Simulation summary

crystal & space group & case & functional & result \\
\hline
Ga$_{2}$Au$_{2}$Ba & I4/mmm & +1.5% uniaxial strain along [001] & LDA & average volume per atom 22.0 A^3/atom \\
Gd$_{3}$S$_{4}$ & I-43d & - & M06-SX & largest single-site spin moment (m$_{max}$) 7.021 μB \\